Computed values

With DFT-r2SCAN, we obtain for cementite-type Cr3C (remark: metallic, and in good metals electrons carry most of the heat) a bulk over shear modulus of 1.30, a longitudinal sound speed of 7.41 km/s, a transverse sound speed of 4.56 km/s, a mean sound speed of 5.03 km/s, a Debye temperature of 702 K and a minimum lattice thermal conductivity of 2.0 W/(m K). Calculations on HgZn3Se4 (R3m) with DFT-HSE06 yield a lowest optical phonon at the zone centre (negative if imaginary) of 27.88 cm⁻¹. Calculations on As vacancy in SrMg2As2 (P-3m1) with DFT-HSE06 (remark: further charges may be stable) yield a transition level above valence band (+2/+1) of 0.31 eV, a transition level below conduction band (+2/+1) of 1.64 eV, a transition level above valence band (+1/0) of 1.92 eV and a transition level below conduction band (+1/0) of 0.03 eV. Calculations on NbW4Mo (#12) (+1.5% uniaxial strain along [010]) with DFT-r2SCAN yield a longest distance from Nb to its first shell of neighbours of 2.792 Å and a mean transverse strain of -0.444 %.